DFT results

Task: estimate the r²SCANh result for BeMnAlBO6 (P2_1/c).
Answer: formation energy per atom -2.61 eV atom⁻¹

Task: estimate the DFT-r2SCAN result for Hf2ZrNiPd3As4 (Pm).
Answer: elastic stiffness constant C11 183 GPa, elastic stiffness constant C12 106 GPa, elastic stiffness constant C13 92.3 GPa, elastic stiffness constant C22 213 GPa, elastic stiffness constant C23 113 GPa and elastic stiffness constant C33 242 GPa

Q: What does r²SCAN+U give for RbIn2NpCl6 (rubidium indium neptunium chloride) (R3)?
A: The electron occupation of the 5f subshell per neptunium atom is 4.2, the VBM-referenced center of mass of the occupied Np 5f partial DOS is -0.26 eV, the electron occupation of the 3p subshell per chlorine atom is 5.5 and the VBM-referenced center of mass of the occupied Cl 3p partial DOS is -3.12 eV.

Q: What does DFT-r2SCAN give for Zn2Ti3O8 (P4332) (at 600 K)?
A: The upper cut-off frequency enclosing 50% of the integrated spectral thermal conductivity κ(ω) is 44 1/cm and the upper cut-off frequency enclosing 90% of the integrated spectral thermal conductivity κ(ω) is 86 1/cm.

Task: estimate the r²SCAN+U result for VO(H2PO4)2 (P4/ncc).
Answer: nearest-neighbour H–O distance 0.98 angstrom, nearest-neighbour P–O distance 1.50 angstrom and nearest-neighbour V–O distance 1.61 angstrom

Task: estimate the r²SCAN+D3(BJ) result for Mg2LaTaO6 (C2/m) (remark: doubtful: it includes the strain energy of another functional's geometry).
Answer: formation energy per atom -3.12 eV atom⁻¹

Q: What does SCAN+rVV10 give for GeSi5 (Imm2)?
A: The computed direct band gap is 1.260 eV.

Q: What does DFT-r2SCAN give for BaCaRu2Ge2 (barium calcium ruthenium germanide) (P4mm)?
A: The lightness (L*) is 71, the CIELAB a* (+ red, − green) is 0.00, the yellowness (b*) is 6 and the C* (CIELAB color) is 6.

Task: estimate the DFT-r2SCAN result for the La-Sc-Ag-In compound LaSc2Ag2In2 (R-3m).
Answer: ⟨V_Bader⟩(La) 27.2 Å3, ⟨V_Bader⟩(Sc) 12.9 Å3, ⟨V_Bader⟩(Ag) 26.1 Å3 and ⟨V_Bader⟩(In) 32.4 Å3

Q: What does r²SCAN+rVV10 give for CoPdAg2In (P3m1) (+0.8% biaxial strain in the (0001) plane)?
A: The net magnetization is 0.42 μB per atom.

Q: What does a dielectric-dependent hybrid + SOC give for the PbZrxTi1−xO3 (x = 0.5)/Ba0.5Pb0.5Hf0.25Sn0.75O3 interface, pseudomorphic on PbZr0.5Ti0.5O3(001)?
A: The hole barrier from PbZr0.5Ti0.5O3 into Ba0.5Pb0.5Hf0.25Sn0.75O3 is 0.665 eV, the computed bandgap of PbZr0.5Ti0.5O3 is 3.160 eV and the computed bandgap of Ba0.5Pb0.5Hf0.25Sn0.75O3 is 4.296 eV.

Q: What does DFT-PBEsol give for the W-Mn-Ru-Al compound WMnRuAl (F-43m)?
A: The stiffness matrix element C44 is 133.3 GPa, the Poisson's ratio (Voigt–Reuss–Hill average) is 0.289, the longitudinal sound velocity vl (polycrystalline) is 6.253 km s⁻¹, the isotropic aggregate VS is 3.408 km s⁻¹ and the elastic Debye temperature θD is 478.8 K.

Q: What does DFT-r2SCAN give for the (001) face of Ga2V4S7 (gallium vanadium sulfide) (C2/m)?
A: The surface ionization energy is 4.02 eV.

Q: What does DFT-PBEsol give for CoNi4Zn2Si8 (R-3m)?
A: The mass per unit volume is 5.51 g/cm³, the ΔE vs. competing phases is 39 meV/atom and the DOS(EF) is 0.31 per eV per atom.

Q: What does DFT-r2SCAN give for Dy8Rh5C12 (C2/m)?
A: The elastic stiffness constant C11 is 256 GPa, the elastic stiffness constant C12 is 61.2 GPa, the elastic stiffness constant C13 is 111 GPa, the elastic stiffness constant C22 is 189 GPa, the elastic stiffness constant C23 is 66.4 GPa and the elastic stiffness constant C33 is 209 GPa.

Q: What does AM05 give for NaIn2BiI6 (sodium indium bismuth iodide) (R3)?
A: The formation energy per atom is -0.86 eV atom⁻¹.